Task: estimate the DFT-PBEsol result for Ta2W2Cu (I4/mmm, #139).
Answer: cell volume (Z = 2) 156.7 Å³

Task: estimate the DFT-r2SCAN result for TiAgCuAl (P4mm).
Answer: unit-cell volume 60.07 Å³ and number of atoms in the cell 4

Q: What does r2SCAN+rVV10 give for NaSbSe2 (P3112, #151)?
A: The unit cell volume is 915.8 Å³, the number of formula units Z is 9 and the volume per atom is 25.44 Å³.

Task: estimate the r2SCAN+U result for Rb4AcNp3O12 (C2/m, #12).
Answer: conventional cell volume 682.0 Å³, number of atoms in the cell 40 and volume per atom 17.05 Å³

Q: What does DFT-r2SCAN give for Li13InNb14O28 (P3, #143)?
A: The cell volume (Z = 1) is 547.7 Å³.

Q: What does DFT-r2SCAN give for Cd5In2S8 (I-4m2, #119)?
A: The volume of the conventional unit cell (Z = 2) is 771.7 Å³ and the volume per atom is 25.72 Å³.

Q: What does DFT-r2SCAN give for ScMg2 (I4/mmm, #139)?
A: The cell volume V (6 atoms) is 138.2 Å³.

Q: What does r2SCAN+rVV10 give for Li2PbSiS4 (I-42m, #121)?
A: The volume of the unit cell (16 atoms) is 321.1 Å³.

Task: estimate the DFT-r2SCAN result for CuGeAsSe (R3m, #160).
Answer: volume of the unit cell (hexagonal axes) 260.9 Å³, number of formula units Z 3 and volume per atom 21.74 Å³

Task: estimate the PET-OMat-S (machine-learned potential) result for La5YSe4 (I4/m, #87).
Answer: volume of the unit cell (20 atoms) 599.0 Å³ and volume per atom 29.95 Å³

Task: estimate the DFT-PBEsol result for Sc3In3SnSe8 (R-3m).
Answer: unit cell volume (hexagonal axes) 1148 Å³, number of atoms in the cell 45 and volume per atom 25.52 Å³

Q: What does DFT-r2SCAN give for U2Ge (Pnma, #62)?
A: The cell volume V (12 atoms) is 265.2 Å³.

Task: estimate the OFR2 result for NbSi3C4 (R3m, #160).
Answer: volume of the conventional unit cell (hexagonal axes) 272.5 Å³ and number of formula units Z 3

Task: estimate the MACE-MPA-0 (machine-learned potential) result for PbSi2 (P3m1, #156).
Answer: cell volume 322.4 Å³, number of atoms in the cell 12 and volume per atom 26.86 Å³

Task: estimate the r2SCAN+D3(BJ)+SOC result for W5Ag (Cmmm, #65).
Answer: cell volume (12 atoms) 192.0 Å³

Q: What does r2SCAN+SOC give for HfCuGe (P4/nmm)?
A: The cell volume is 94.93 Å³ and the number of formula units Z is 2.

Task: estimate the DFT-PBEsol result for Ni9Pd2B10 (C2/m).
Answer: cell volume 705.6 Å³ and number of atoms in the cell 84

Q: What does DFT-r2SCAN give for CsPbSb (Imm2)?
A: The volume of the unit cell (12 atoms) is 519.1 Å³.

Task: estimate the DFT-HSE06 result for NiCu2In4 (R-3m).
Answer: conventional cell volume (hexagonal axes) 411.6 Å³ and number of formula units Z 3

Q: What does DFT-PBE give for CsAgF2 (P4/mmm)?
A: The volume of the conventional unit cell (4 atoms) is 91.57 Å³.

Task: estimate the PET-OMAD-S (machine-learned potential) result for WIr2 (C2/m, #12).
Answer: unit cell volume 174.3 Å³ and number of atoms in the cell 12

Task: estimate the DFT-PBEsol result for HfNbCAl (P63mc, #186).
Answer: conventional cell volume 121.5 Å³, number of atoms in the cell 8 and volume per atom 15.18 Å³

Task: estimate the DFT-r2SCAN result for Rh3Ga2Ge5 (Fmm2).
Answer: unit cell volume 1305 Å³ and number of formula units Z 8

Task: estimate the DFT-PBE result for Sb2Al3P2As3 (R3m, #160).
Answer: unit cell volume (hexagonal axes) 800.9 Å³ and number of atoms in the cell 30